Computed values

r²SCAN run on RhAl6 (Cmcm) finished: PDOS(EF) of rhodium 4d orbitals per eV per atom of Rh = 0.36, PDOS(EF) of aluminum 3p orbitals per eV per atom of Al = 0.20
r²SCAN run on Rh5GaAl4 (P4/mmm) finished: PDOS(EF) of rhodium 4d orbitals per eV per atom of Rh = 0.28, PDOS(EF) of gallium 4s orbitals per eV per atom of Ga = 0.009, PDOS(EF) of gallium 4p orbitals per eV per atom of Ga = 0.13, PDOS(EF) of aluminum 3p orbitals per eV per atom of Al = 0.12
r²SCAN run on SrAg2InGe (Imm2) finished: PDOS(EF) of strontium 4d orbitals per eV per atom of Sr = 0.52, PDOS(EF) of silver 4d orbitals per eV per atom of Ag = 0.046, PDOS(EF) of indium 5s orbitals per eV per atom of In = 0.068, PDOS(EF) of indium 5p orbitals per eV per atom of In = 0.31, PDOS(EF) of germanium 4s orbitals per eV per atom of Ge = 0.033, PDOS(EF) of germanium 4p orbitals per eV per atom of Ge = 0.44
r²SCAN run on TiCo4Zn (F-43m) finished: PDOS(EF) of titanium 3d orbitals per eV per atom of Ti = 0.77, PDOS(EF) of cobalt 3d orbitals per eV per atom of Co = 1.22, PDOS(EF) of zinc 3d orbitals per eV per atom of Zn = 0.014